With r²SCAN, we obtain for KNa2IrO4 [I-4] a site moments (Ir) of 0.67 μB and a site moments (O) of 0.21 μB.

With r2SCAN and r2SCAN+rVV10, we obtain for GaSe2 [P1, triclinic] (remark: signs depend on the cell's orientation) a Pockels coefficient (r22) of 8.99 pm/V, a Pockels coefficient (r23) of -6.53 pm/V, a Pockels coefficient (r11) of 6.01 pm/V, a Pockels coefficient (r43) of 5.38 pm/V, a Pockels coefficient (r62) of 4.78 pm/V and a Pockels coefficient (r13) of -4.42 pm/V.

With r2SCAN+U, we obtain for Cu2GaF6 [Pnnm, orthorhombic] a site moments (Cu) of 0.43 μB.

Calculations on Cr2CoNi3 [P2/c, monoclinic] with r²SCAN yield a field gradient Vzz (Co) of -4.10 ×10²¹ V/m², a field gradient's asymmetry (Co) of 0.51, a quadrupole coupling size (Co) of 41.6 MHz and a highest NQR line (Co) of 8.68 MHz.

With r²SCAN, we obtain for Ni3Zn2Si [Cmmm, orthorhombic] a mean Bader charge (Ni) of -0.34 e, a mean Bader charge (Zn) of 0.28 e and a mean Bader charge (Si) of 0.45 e.

With r²SCAN, we obtain for CaPd3 [I4/mmm] a field gradient Vzz (Ca) of 0.10 ×10²¹ V/m², a field gradient's asymmetry (Ca) of 0.00, a quadrupole coupling size (Ca) of 0.098 MHz and a highest NQR line (Ca) of 0.021 MHz.

With r2SCAN+rVV10, we obtain for ordered SnTe0.75Se0.25 [P2/c, monoclinic] a shear modulus of 28 GPa and a Young's modulus of 69 GPa.

Calculations on ordered Nb2In0.5Ga0.5C [P-6m2, hexagonal] ((0001) biaxial strain, ε∥ = -2.4%, ε⊥ = 0) with TM yield a theoretical band gap of 0.00 eV.

With r²SCAN, we obtain for GdLuO3 [Pnma, orthorhombic] a hole mass (along a) of 1.6 m_e, a hole mass (along b) of 1.7 m_e and a hole mass (along c) of 2.6 m_e.

With r²SCAN, we obtain for BaMgAgGa2 [Imm2, orthorhombic] (remark: metallic, and in good metals electrons carry most of the heat) a bulk over shear modulus of 1.87, a longitudinal sound speed of 3.82 km/s, a transverse sound speed of 2.13 km/s, a mean sound speed of 2.38 km/s, a Debye temperature of 245 K and a minimum lattice thermal conductivity of 0.54 W/(m K).

With r²SCAN, we obtain for ordered CdTe0.875Se0.125 [F-43m, cubic] a mean static permittivity of 10.5, a mean polar phonon of 21 meV and a mean phonon of 13 meV.

With r²SCAN, we obtain for BaPtIn3 [P4/nmm, tetragonal] an electrons per atom (filled shells, In 5p) of 2.2 and a band centre from the Fermi level (filled shells, In 5p) of -2.82 eV.

With r²SCAN, we obtain for CaCuZn2 [Cmcm] a mean Bader charge (Ca) of 1.36 e, a mean Bader charge (Cu) of -0.65 e and a mean Bader charge (Zn) of -0.36 e.

Calculations on Mg2AgBi [P4/mmm] with r²SCAN yield a plasma frequency of 6.34 eV, a rms Fermi velocity of 11.4 ×10⁵ m/s, a resistivity times mean free path of 14.7 ×10⁻¹⁶ Ω m², a lowest plasma frequency of 5.61 eV, a highest plasma frequency of 6.67 eV and a resistivity times mean free path along best axis of 13.8 ×10⁻¹⁶ Ω m².

Calculations on LiFe4N4 [P-43m, cubic] with r²SCAN yield a largest atomic moment of 3.32 μB, a magnetisation of 0.00 T, a size of the spin polarisation at Fermi level of 0.00 % and a lead of parallel spins over the best other order of -408 meV per magnetic atom.

Calculations on Ti7SnNb8Sb8O48 [P1, triclinic] with r2SCANh yield a volume of 12.3 Å³ per atom.

With r²SCAN, we obtain for Cr2PtN [Pmmn, orthorhombic] a states at the Fermi level per eV per atom of its element (Cr 3d) of 0.43, a states at the Fermi level per eV per atom of its element (Pt 5d) of 0.39 and a states at the Fermi level per eV per atom of its element (N 2p) of 0.073.

With r²SCAN, we obtain for Ce(AsO4)F [Pnma, orthorhombic] an electron density of states mass of 36 m_e, an effective density of conduction states at 300 K of 5.4e+21 per cm³, a distance to the next conduction band of 0.00 eV, a hole mass of 3.3 m_e, a hole density of states mass of 3.1 m_e and an effective density of valence states at 300 K of 1.4e+20 per cm³.

Calculations on CdBe4S2Se3 [R3m, rhombohedral] with PBEsol yield a lowest optical phonon at the zone centre (negative if imaginary) of 43.56 cm⁻¹, a mean electronic relative permittivity of 6.104, a long-wavelength refractive index (mean over directions) of 2.471 and a birefringence (extraordinary less ordinary index) of 0.070.

Calculations on a (001)-oriented SrIr3Ge3 surface [I4/mmm, tetragonal] with r²SCAN yield a surface energy of 0.36 J/m².

When Bi2Mo2O9 (P21/c) is measured, the optical gap is 2.7 eV (direct transition assumed, diffuse reflectance Tauc plot). With vdW-DF3-opt2, we obtain for β-Bi2Mo2O9 a theoretical least direct gap of 2.64 eV.

With r2SCAN+rVV10, we obtain for cesium hexachlororuthenate(IV) [Fm-3m, cubic] a mean Bader basin volume (Cs) of 34.6 Å³, a mean Bader basin volume (Ru) of 12.5 Å³ and a mean Bader basin volume (Cl) of 29.3 Å³.

With r2SCAN+rVV10, we obtain for Cs3Sb2I6Br3 [P-3m1] an energy above hull of 4 meV/atom, a cohesive energy of 2.64 eV/atom, a density of 4.63 g/cm³ and a formation energy with spin-orbit coupling of -1.124 eV/atom.

With r²SCAN, we obtain for Co4Pd3 [R-3m, rhombohedral] (without spin polarization) a volume of 12.3 Å³ per atom.

With r2SCAN with the coupling to phonons, we obtain for Sc5Se6 [C2/m, monoclinic] a Sommerfeld coefficient γ in r2SCAN of 17.30 mJ/(mol K²).

With PET-OMAD-S (machine-learned potential), we obtain for Zr3In [P63/mmc] a formation energy of -0.27 eV per atom.

Calculations on nickel on the rhodium site in C15 LaRh2 [Fd-3m, cubic] (1 of 16 replaced) with HISS (remark: doubtful: the average over energy may be far from the value at the Fermi level itself, and can even change the other way) yield a density of states within about 0.4 eV of the Fermi level of 0.376 states/eV per atom.

Calculations on Pb3Ge5 [Amm2, orthorhombic] with HSEsol+SOC yield a theoretical band gap of 0.00 eV.

With r²SCAN, we obtain for YRh6In5 [Cmmm, orthorhombic] a mean Bader charge (Y) of 1.65 e, a mean Bader charge (Rh) of -0.78 e and a mean Bader charge (In) of 0.60 e.

With BLYP, we obtain for ordered La3PSe1.5S0.5 [C2, monoclinic] a density of states within about 0.4 eV of the Fermi level of 0.508 states/eV per atom.

With r²SCAN, we obtain for ScNi2Ag [P4/mmm, tetragonal] a colour CIELAB (L*) of 83, a colour CIELAB (a*) of 0.00, a colour CIELAB (b*) of 4 and a colour CIELAB (C*) of 4.

With r²SCAN, we obtain for Hf2CuBi3 [P-4m2, tetragonal] a theoretical band gap of 0.00 eV.